Calculated properties

compound	space group	method	remark	energy of formation [eV per atom]	lab value
SrLa$_{5}$Ni$_{2}$N$_{6}$	#129	r2SCAN meta-GGA	-	-1.22	-
C$_{24}$H$_{22}$O$_{4}$	#2	r2SCAN+rVV10	-	-0.16	-
ordered In$_{0.25}$Ga$_{0.5}$Al$_{0.25}$Sb	#12	optB88-vdW	doubtful: it includes the strain energy of another functional's geometry	0.06	-
Zr$_{2}$WGe$_{2}$	#127	DFT-LDA	doubtful: it includes the strain energy of another functional's geometry	-0.66	-
Ga$_{4}$Cr$_{2}$O$_{9}$	#165	r2SCAN+U	-	-2.22	-
B2 CaTl	-	r2SCAN meta-GGA	-	-0.53	formation enthalpy -39 kcal/mol, or -0.846 eV/atom (CsCl type, 298 K)
Sn4WO11	P-1	r2SCAN meta-GGA	-	-1.93	-
Mn$_{2}$Te$_{2}$Se	#12	r2SCAN+rVV10	-	-0.56	-
protoenstatite (magnesium metasilicate)	-	r2SCAN meta-GGA	-	-3.06	formation enthalpy -3086.2 kJ/mol for Mg2Si2O6 (protoenstatite, 298 K)
W2C	Pbcn	r2SCAN meta-GGA	-	-0.01	W2C (P-3m1): formation enthalpy -26.4 kJ/mol (298 K)
sulvanite Cu3NbTe4	P-43m	r2SCAN+rVV10	-	-0.33	-
SrFeP$_{2}$O$_{7}$	#14	r2SCAN+U	-	-2.69	-
C$_{6}$H$_{2}$K$_{2}$N$_{2}$O$_{4}$	#62	r2SCAN+rVV10	-	-0.81	-
Y$_{3}$Mg$_{3}$Pd$_{2}$Zn	#189	r2SCAN meta-GGA	-	-0.55	-
Cs$_{2}$HfO$_{3}$	#63	HSE06 hybrid DFT	-	-2.50	-
TcAu$_{2}$Tl$_{5}$	#174	r2SCAN meta-GGA	-	0.04	-
Hf$_{2}$AgCu	#99	RPA@r2SCAN	-	-0.10	-
C8H15F6N2P	P21/m	r2SCAN+rVV10	-	-0.78	-
Ba$_{3}$CaTiWO$_{9}$	#186	r2SCAN meta-GGA	-	-3.16	-
In$_{3}$BP$_{3}$As	#156	DFT (PBEsol)	-	0.10	-
SbSeBr (antimony selenide bromide)	#160	r2SCAN+D3(BJ)	-	-0.54	-
Li$_{6}$Gd(BO$_{3}$)$_{3}$ (lithium gadolinium orthoborate)	#14	r2SCAN meta-GGA	-	-2.65	-
ScPtCuGa	F-43m	HSE06 hybrid DFT	doubtful: it includes the strain energy of another functional's geometry	-0.83	-
NaMnO$_{2}$ (sodium manganese(III) oxide)	#13	GAM	doubtful: it includes the strain energy of another functional's geometry	-1.51	-
Sc$_{4}$TiMn$_{2}$Ni	#166	r2SCAN meta-GGA	-	-0.17	-
Sr$_{2}$IrPt$_{3}$Tl$_{4}$	#115	r2SCAN+SOC	-	-0.33	-
Ti$_{12}$PdIn$_{3}$	#123	r2SCAN meta-GGA	-	-0.19	-
Cr$_{3}$Hf$_{2}$Ta$_{3}$C$_{8}$	#10	MACE-MPA-0 (machine-learned potential)	-	-0.46	-
ordered Mg$_{0.25}$Cd$_{0.25}$Zn$_{0.5}$Te	#119	TPSS	doubtful: it includes the strain energy of another functional's geometry	-0.35	-
NbCo$_{3}$Si$_{2}$	#123	SevenNet-0 (machine-learned potential)	-	-0.45	-
Pd$_{2}$CuSn	#225	DFT (PBEsol)	-	-0.42	-
CaFeP$_{2}$O$_{7}$	#2	r2SCAN+U	-	-2.67	-